Calculated properties

We ran PBE on Cd2ZnSe3 (cadmium zinc selenide) [No. 119] and found that its unit cell volume (Z = 2) is 331.5 Å³. We ran r2SCAN+D3(BJ) on BeCdSe2 (beryllium cadmium selenide) [No. 115] and found that its unit cell volume is 88.48 Å³ and its number of formula units Z is 1.